Crystal  Space group  Method  Reflectivity (450 nm) [%]  Reflectivity (550 nm) [%]  Reflectivity (633 nm) [%]  Reflectivity (650 nm) [%]
Au5Si2Sr  Immm, #71  r²SCAN  44  57  61  61